First-principles data

Compound	Symmetry	System	Theory	N(E) within ~0.4 eV of EF [states/eV per atom]
iron disilicide	No. 123	Si-site Be (Be_{Si}), site fraction 1/16	PBEsol	0.323
Pd₃TiTeSe₇	No. 8	keeping the Pt₃TiTeSe₇ lattice	HSE06+D3(BJ)	0.203